First-principles data

Crystal & Symmetry & Theory & Remark & Result \\
\hline
orthorhombic lanthanum zinc silicide La6ZnSi2 & Immm, no. 71 & revTPSS & - & unit cell volume 1049 Å³; number of atoms in the cell 36 \\
1T-VSe2 & - & BLYP & it relaxed far from the starting structure & unit cell volume (Z = 1) 130.7 Å³ \\
hexagonal IrCu intermetallic & P-6m2, no. 187 & PET-OMat-S (machine-learned potential) & - & unit cell volume 26.99 Å³; number of formula units Z 1 \\
triclinic potassium scandium selenide KSc17Se25 & P1, no. 1 & DFT-r2SCAN & - & unit cell volume 1130 Å³; number of atoms in the cell 43 \\
orthorhombic magnesium zinc telluride MgZn2Te3 & Cmc21, no. 36 & DFT-PBEsol & - & unit cell volume 712.4 Å³; number of formula units Z 4 \\
cubic manganese platinum arsenide MnPtAs & F-43m, no. 216 & DFT-PBE & - & unit cell volume 217.0 Å³; number of formula units Z 4 \\
orthorhombic Tl3PS4 & Cmc21, no. 36 & r2SCAN+rVV10 & - & unit cell volume (32 atoms) 867.5 Å³; volume per atom 27.11 Å³ \\
rhombohedral TiMg2SiO6 & R3, no. 146 & DFT-PBEsol & - & unit cell volume (hexagonal axes) 284.6 Å³; number of formula units Z 3; volume per atom 9.486 Å³ \\
trigonal scandium aluminum gallium antimonide Sc2AlGaSb4 & P3m1, no. 156 & DFT-PBEsol & - & unit cell volume 769.0 Å³; number of formula units Z 3; volume per atom 32.04 Å³ \\
rhombohedral Ni2Cu4Al intermetallic & R3m, no. 160 & EAM (force field) & - & unit cell volume (hexagonal axes, 21 atoms) 254.8 Å³ \\
BiZnPd2O6 & Cccm & r2SCAN+rVV10 & - & unit cell volume (40 atoms) 476.0 Å³ \\
K & Im-3m & vdW-DF2 & - & unit cell volume (2 atoms) 126.0 Å³ \\
tetragonal CoThGeN & P4/nmm, no. 129 & DFT-r2SCAN & - & unit cell volume (Z = 2) 139.3 Å³ \\
monoclinic gallium germanide Ga7Ge2 & P2/m, no. 10 & DFT-r2SCAN & - & unit cell volume 1463 Å³; number of atoms in the cell 72 \\
rhombohedral BiI3 & R-3, no. 148 & DFT-r2SCAN & - & unit cell volume (hexagonal axes) 1115 Å³; number of atoms in the cell 24 \\
orthorhombic AlPS4 & P222, no. 16 & PBE+D3(BJ) & - & unit cell volume 292.7 Å³; number of formula units Z 2 \\